Calculated properties

According to GGA-PBEsol, Tl3RbTe4 in #12 has a unit cell volume (Z = 4) of 1055 Å³.
At the GFN1-xTB (tight binding) level, PtCo3Si4 in #146 shows a unit cell volume (hexagonal axes) of 301.6 Å³ and a number of formula units Z of 3.
According to HSE, AgAuGa2Se4 in I-4 has a unit cell volume of 397.0 Å³ and a number of atoms in the cell of 16.
At the MACE-MPA-0+D3(BJ) (machine-learned potential) level, PbThS3 in #11 shows a unit cell volume (10 atoms) of 248.2 Å³ and a volume per atom of 24.82 Å³.